First-principles data

r²SCAN+rVV10 predicts that AuKCsSb [P21/m] has an electron density of states mass of 0.52 m_e, an effective density of conduction states at 300 K of 9.4e+18 per cm³, a distance to the next conduction band of 0.69 eV, a hole mass of 1.7 m_e, a hole density of states mass of 1.8 m_e and an effective density of valence states at 300 K of 6.3e+19 per cm³.

r²SCAN+U+rVV10 gives MoK2I4Cl2 [C2/m] an electron density of states mass of 1.3 m_e, an effective density of conduction states at 300 K of 3.8e+19 per cm³, a distance to the next conduction band of its spin of 2.26 eV, a distance to the conduction bottom of the other spin of 1.63 eV, a hole mass of 0.93 m_e and a hole density of states mass of 0.97 m_e.

r²SCAN+rVV10 gives CeKBr5 [C2/c] an electron density of states mass of 50 m_e, an effective density of conduction states at 300 K of 8.8e+21 per cm³, a distance to the next conduction band of 0.00 eV, a hole mass of 4.0 m_e, a hole density of states mass of 6.0 m_e and an effective density of valence states at 300 K of 3.7e+20 per cm³.

DFT (r2SCAN) predicts that Bi2TbO4I [P4/mmm] has an electron density of states mass of 0.26 m_e, an effective density of conduction states at 300 K of 3.2e+18 per cm³, a distance to the next conduction band of 1.71 eV, a hole mass of 0.77 m_e, a hole density of states mass of 3.3 m_e and an effective density of valence states at 300 K of 1.5e+20 per cm³.

DFT (r2SCAN) gives AlTiTaO6 [P-31c] an electron density of states mass of 2.7 m_e, an effective density of conduction states at 300 K of 1.1e+20 per cm³, a distance to the next conduction band of 0.28 eV, a hole mass of 1.1 m_e, a hole density of states mass of 1.6 m_e and an effective density of valence states at 300 K of 5e+19 per cm³.

DFT (r2SCAN) gives AgCO2N3 [Pbcm] an electron density of states mass of 3.6 m_e, an effective density of conduction states at 300 K of 1.7e+20 per cm³, a distance to the next conduction band of 0.15 eV, a hole mass of 5.2 m_e, a hole density of states mass of 6.7 m_e and an effective density of valence states at 300 K of 4.4e+20 per cm³.

DFT (r2SCAN) predicts that Cs2PuO2F4 [C2/m] has an electron density of states mass of 22 m_e, an effective density of conduction states at 300 K of 2.6e+21 per cm³, a distance to the next conduction band of its spin of 0.25 eV, a distance to the conduction bottom of the other spin of 0.36 eV, a hole density of states mass of 23 m_e and an effective density of valence states at 300 K of 2.9e+21 per cm³.

r²SCAN+rVV10 gives C11H21AuCl4N2 [Cmc21] an electron density of states mass of 4.0 m_e, an effective density of conduction states at 300 K of 2e+20 per cm³, a distance to the next conduction band of 0.25 eV, a hole mass of 2.1 m_e, a hole density of states mass of 4.4 m_e and an effective density of valence states at 300 K of 2.3e+20 per cm³.

r²SCAN+U predicts that MoZrPaO6 [P-31c] has an electron density of states mass of 18 m_e, an effective density of conduction states at 300 K of 1.9e+21 per cm³, a distance to the next conduction band of its spin of 0.00 eV, a hole mass of 4.7 m_e, a hole density of states mass of 7.1 m_e and an effective density of valence states at 300 K of 4.7e+20 per cm³.

r²SCAN+U gives FeK6F12 [R-3] an electron density of states mass of 5.2 m_e, an effective density of conduction states at 300 K of 3e+20 per cm³, a distance to the next conduction band of its spin of 0.03 eV, a hole density of states mass of 19 m_e, an effective density of valence states at 300 K of 2e+21 per cm³ and a distance to the next valence band of its spin of 0.00 eV.

r²SCAN+U predicts that trigonal Co3B7O13Cl boracite has an electron density of states mass of 22 m_e, an effective density of conduction states at 300 K of 2.7e+21 per cm³, a distance to the next conduction band of its spin of 0.03 eV, a hole mass of 7.9 m_e, a hole density of states mass of 7.5 m_e and an effective density of valence states at 300 K of 5.2e+20 per cm³.

DFT (r2SCAN) gives Cr2LuNaO8 [I-4m2] an electron density of states mass of 1.2 m_e, an effective density of conduction states at 300 K of 3.3e+19 per cm³, a distance to the next conduction band of 0.35 eV, a hole mass of 5.3 m_e, a hole density of states mass of 6.5 m_e and an effective density of valence states at 300 K of 4.1e+20 per cm³.

r²SCAN+U predicts that BaLa8CoSi6O26 [P1] has an electron density of states mass of 16 m_e, an effective density of conduction states at 300 K of 1.5e+21 per cm³, a distance to the next conduction band of its spin of 0.57 eV, a distance to the conduction bottom of the other spin of 0.84 eV, a hole mass of 20 m_e and a hole density of states mass of 8.4 m_e.

DFT (r2SCAN) gives ErI3O9 [P21/c] an electron density of states mass of 2.4 m_e, an effective density of conduction states at 300 K of 9.4e+19 per cm³, a distance to the next conduction band of 0.00 eV, a hole mass of 9.4 m_e, a hole density of states mass of 8.0 m_e and an effective density of valence states at 300 K of 5.7e+20 per cm³.

DFT (r2SCAN) gives InCu2F6 [Pnnm] an electron density of states mass of 12 m_e, an effective density of conduction states at 300 K of 1e+21 per cm³, a distance to the next conduction band of its spin of 0.00 eV, a distance to the conduction bottom of the other spin of 0.57 eV, a hole mass of 12 m_e and a hole density of states mass of 10 m_e.

DFT (r2SCAN) predicts that La3CuGeS7 [P63] has an electron density of states mass of 1.6 m_e, an effective density of conduction states at 300 K of 5.1e+19 per cm³, a distance to the next conduction band of 0.28 eV, a hole mass of 2.4 m_e, a hole density of states mass of 3.4 m_e and an effective density of valence states at 300 K of 1.6e+20 per cm³.

r²SCAN+rVV10 predicts that CsBiCuCl6 [C2] has an electron density of states mass of 5.0 m_e, an effective density of conduction states at 300 K of 2.8e+20 per cm³, a distance to the next conduction band of its spin of 2.94 eV, a distance to the conduction bottom of the other spin of 3.00 eV, a hole mass of 11 m_e and a hole density of states mass of 11 m_e.

r²SCAN+U+rVV10 predicts that CrKCs2Cl6 [Fm-3m] has an electron density of states mass of 10 m_e, an effective density of conduction states at 300 K of 7.9e+20 per cm³, a distance to the next conduction band of its spin of 0.00 eV, a hole mass of 11 m_e, a hole density of states mass of 21 m_e and an effective density of valence states at 300 K of 2.5e+21 per cm³.

r²SCAN+rVV10 gives CH5N5O [Fdd2] an electron density of states mass of 9.2 m_e, an effective density of conduction states at 300 K of 7e+20 per cm³, a distance to the next conduction band of 0.00 eV, a hole mass of 6.1 m_e, a hole density of states mass of 8.9 m_e and an effective density of valence states at 300 K of 6.6e+20 per cm³.

r²SCAN+rVV10 gives SnInRbCl4 [I4mm] an electron density of states mass of 2.1 m_e, an effective density of conduction states at 300 K of 7.8e+19 per cm³, a distance to the next conduction band of 0.00 eV, a hole mass of 0.21 m_e, a hole density of states mass of 0.77 m_e and an effective density of valence states at 300 K of 1.7e+19 per cm³.

DFT (r2SCAN) predicts that Zn3CuRb4F12 [I4/mmm] has an electron density of states mass of 19 m_e, an effective density of conduction states at 300 K of 2e+21 per cm³, a distance to the next conduction band of its spin of 2.52 eV, a hole mass of 5.6 m_e, a hole density of states mass of 4.5 m_e and an effective density of valence states at 300 K of 2.4e+20 per cm³.

DFT (r2SCAN) predicts that EuBaLiO3 [Cmcm] has an electron density of states mass of 7.5 m_e, an effective density of conduction states at 300 K of 5.1e+20 per cm³, a distance to the next conduction band of its spin of 0.00 eV, a distance to the conduction bottom of the other spin of 2.33 eV, a hole mass of 2.1 m_e and a hole density of states mass of 3.7 m_e.

r²SCAN+rVV10 predicts that In2CeCs2As4 [C2/m] has an electron density of states mass of 13 m_e, an effective density of conduction states at 300 K of 1.2e+21 per cm³, a distance to the next conduction band of 0.04 eV, a hole mass of 1.3 m_e, a hole density of states mass of 2.7 m_e and an effective density of valence states at 300 K of 1.1e+20 per cm³.

r²SCAN+rVV10 gives CuCaSrO2Br2 [I4mm] an electron density of states mass of 2.4 m_e, an effective density of conduction states at 300 K of 9.5e+19 per cm³, a distance to the next conduction band of its spin of 3.48 eV, a hole mass of 0.59 m_e, a hole density of states mass of 2.4 m_e and an effective density of valence states at 300 K of 9.1e+19 per cm³.